Simulation summary

wurtzite MnS, at 4.5 GPa / WC (remark: not the ground state; doubtful: differences from other cells or methods may come from unequal k-meshes, smearings or other settings) / net magnetization 2.22 μB per atom
trigonal As14Ga4K3Mn12NaSr3Te2 in P-3m1 / r2SCAN / net magnetization 0.00 μB per atom
tetragonal ordered Ba0.5Ca0.5Sn3 in P4/mmm / r2SCAN / net magnetization 0.00 μB per atom
hexagonal Y8CoIn3 intermetallic in P6_3mc / r2SCAN / net magnetization 0.00 μB per atom